DFT results

black arsenic was studied in DFT (PBE), where its volume of the conventional unit cell (8 atoms) equals 198.7 Å³.
cubic ScRh$_{2}$Cd [#225] was studied in r2SCAN meta-GGA, where its volume of the conventional unit cell (16 atoms) equals 260.5 Å³.
Within DFT (PBEsol), orthorhombic zirconium germanate [#65] is found to have a volume of the conventional unit cell of 133.5 Å³ and a number of atoms in the cell of 12.
tetragonal CoNi$_{5}$Ga$_{2}$ [#139] was studied in SevenNet-l3i5 (machine-learned potential), where its volume of the conventional unit cell equals 183.5 Å³ and its number of atoms in the cell equals 16.
Y2AuGe [Amm2] was studied in r2SCAN meta-GGA, where its volume of the conventional unit cell equals 190.0 Å³ and its number of formula units Z equals 2.
Within DFT (PBEsol), orthorhombic YTaN$_{2}$O [#26] is found to have a volume of the conventional unit cell of 242.9 Å³ and a number of atoms in the cell of 20.
tetragonal CsLiHgTe$_{2}$ [#119] was studied in DFT-LDA, where its volume of the conventional unit cell (Z = 2) equals 308.5 Å³.
Within MACE-MPA-0+D3(BJ) (machine-learned potential), LiLaO2 [R-3m] is found to have a volume of the conventional unit cell (hexagonal axes) of 167.9 Å³ and a number of formula units Z of 3.
TaCoIr [Cmmm] was studied in MACE-MPA-0 (machine-learned potential), where its volume of the conventional unit cell equals 169.7 Å³, its number of atoms in the cell equals 12 and its volume per atom equals 14.14 Å³.
Within r2SCAN meta-GGA, hexagonal Ir$_{2}$B$_{3}$ [#194] is found to have a volume of the conventional unit cell of 101.5 Å³ and a number of atoms in the cell of 10.
Within r2SCAN meta-GGA, cubic ScNi$_{3}$B [#221] is found to have a volume of the conventional unit cell of 58.40 Å³, a number of atoms in the cell of 5 and a volume per atom of 11.68 Å³.
Within r2SCAN+rVV10, tetragonal GaAl$_{6}$Sb$_{7}$ [#119] is found to have a volume of the conventional unit cell (Z = 2) of 814.7 Å³.